DFT results

- cubic BaTiO₃ (No. 221): PBE unit-cell volume (Z = 1) 64.98 Å³, volume per atom 13.00 Å³
- CrTi3HfN5 (I4mm): PET-OMat-S (machine-learned potential) unit cell volume 200.0 Å³, number of formula units Z 2